First-principles data

According to DFT-r2SCAN, Gd3Ni8Sn4 (space group P63mc) has an energy above hull of 3 meV/atom, a cohesive energy of 4.60 eV/atom, a states at Fermi level of 0.85 per eV per atom, an unenhanced Sommerfeld coefficient of 30.0 mJ/(mol K²), a density of 9.28 g/cm³ and a formation energy with spin-orbit coupling of -0.443 eV/atom.